First-principles data

Within DFT-r2SCAN, Ti5Al11 in P4mm is found to have a formation energy of -0.5 eV/atom.